First-principles data

| Formula | Symmetry | Method | Remark | Result |
|---|---|---|---|---|
| orthorhombic Ag2 Ge1 In1 Sr1 | Imm2 | r²SCAN | - | unit cell volume 233.6 Å³; number of formula units Z 2 |
| Co4GeSi | P-6m2 | GGA-PBEsol | - | volume of the conventional unit cell 64.25 Å³; number of formula units Z 1 |
| orthorhombic As1 Pd2 | Cmc2₁ | r²SCAN | - | unit cell volume (Z = 8) 375.4 Å³ |
| triclinic Cr1 F1 K1 O4 Zn1 | P1̄ | r²SCAN | - | volume of the unit cell 213.4 Å³; number of formula units Z 2 |
| rhombohedral F12 Ga3 Rb1 Tl2 | R3̄m | r²SCAN | - | volume of the unit cell (hexagonal axes, 54 atoms) 841.9 Å³ |
| Eu3V2O7 | I4/mmm | r²SCAN | - | cell volume V (24 atoms) 292.8 Å³ |
| trigonal Lu1 O8 Rb1 Se2 | P3̄ | r²SCAN | - | volume of the conventional unit cell (Z = 1) 208.4 Å³; volume per atom 17.37 Å³ |
| tetragonal Np1 Si3 | P4/mmm | GGA-PBEsol | - | volume of the conventional unit cell (4 atoms) 62.23 Å³ |
| orthorhombic Ge1 O4 Sn1 | Cmmm | BLYP | - | unit cell volume 141.4 Å³; number of atoms in the cell 12 |
| rhombohedral Mo6 Se8 Sn1 | R3̄ | GGA-PBEsol | - | cell volume V (hexagonal axes) 913.5 Å³; number of atoms in the cell 45; volume per atom 20.30 Å³ |
| monoclinic Ca2 F2 O2 | P2₁/m | r2SCAN+rVV10 | - | cell volume V (Z = 2) 151.7 Å³ |
| orthorhombic Fe1 Hf1 Sb1 | Pnma | GGA-PBE | - | unit-cell volume 215.9 Å³; number of formula units Z 4 |
| rhombohedral Cd1 Ge2 | R3̄m | LDA | - | cell volume V (hexagonal axes, Z = 3) 189.8 Å³ |
| hexagonal Hf2 Ru1 Ta3 | P6₃/mmc | r²SCAN | - | unit cell volume 227.0 Å³; number of atoms in the cell 12 |
| rhombohedral Al1 Sc1 Zn17 | R3m | r²SCAN | - | unit cell volume (hexagonal axes, Z = 3) 860.1 Å³ |
| C15 MgZn₂ | Fd3̄m | r²SCAN | - | unit cell volume 385.2 Å³; number of formula units Z 8; volume per atom 16.05 Å³ |
| orthorhombic FeS₂ | - | PET-OMat-S (machine-learned potential) | - | cell volume 81.39 Å³; number of formula units Z 2 |
| CuMnTe2 | I-42d | r²SCAN | - | volume of the conventional unit cell (Z = 4) 443.5 Å³; volume per atom 27.72 Å³ |
| monoclinic Mo1 Sn3 Te10 V1 | Cm | r²SCAN | doubtful | cell volume V (30 atoms) 931.5 Å³ |
| triclinic S3 Se5 | P1 | r2SCAN+D3(BJ) | - | unit-cell volume (8 atoms) 222.1 Å³ |
| monoclinic C₅H₂Cl₃N | P2₁/c | r2SCAN+rVV10 | - | conventional cell volume 632.3 Å³; number of atoms in the cell 44 |
| orthorhombic O3 Rh1 Y1 | Pnma | GGA-PBEsol | - | volume of the unit cell (Z = 4) 223.4 Å³ |
| trigonal Ga2 In1 N6 Sc3 | P3m1 | r2SCAN+rVV10+SOC | - | volume of the unit cell (12 atoms) 130.1 Å³ |
| Mg2RuCu | P4/mmm | PET-OMat-S (machine-learned potential) | - | volume of the conventional unit cell (4 atoms) 60.65 Å³ |
| Ti2In2AgAl3 | Pmmm | r²SCAN | - | unit cell volume (8 atoms) 139.3 Å³ |
| MgTaAu6 | P4/mmm | rev-vdW-DF2 | - | unit cell volume (Z = 1) 141.2 Å³; volume per atom 17.65 Å³ |
| rhombohedral H6 Rh1 Sc1 | R3̄m | PET-OMat-S (machine-learned potential) | - | cell volume V (hexagonal axes, Z = 3) 176.9 Å³ |
| orthorhombic Cu1 Ga1 S1 Se1 | I2₁2₁2₁ | r²SCAN | - | unit cell volume 322.2 Å³; number of formula units Z 4; volume per atom 20.14 Å³ |
| trigonal Co1 Te5 Zn3 | P3 | r2SCAN+rVV10 | - | conventional cell volume 1899 Å³; number of formula units Z 8; volume per atom 26.38 Å³ |
| α-CdSO₄ | - | MACE-MPA-0 (machine-learned potential) | - | cell volume 154.1 Å³; number of atoms in the cell 12 |
| trigonal Si1 Sn1 | P3m1 | r2SCAN+rVV10 | - | conventional cell volume 215.2 Å³; number of formula units Z 4 |
| tetragonal Ir1 Li1 Sn4 | I4/mcm | GGA-PBE | - | volume of the conventional unit cell (24 atoms) 514.6 Å³; volume per atom 21.44 Å³ |